First-principles data

Crystal & Symmetry & System & Theory & E_strain [meV atom⁻¹] & Average of the two in-plane principal stresses (tension taken as positive) [GPa] \\
\hline
ZrIrCoAl & F-43m & under biaxial strain of +1.2% in the (001) plane & MACE-MPA-0 (machine-learned potential) & 2.257 & 2.074 \\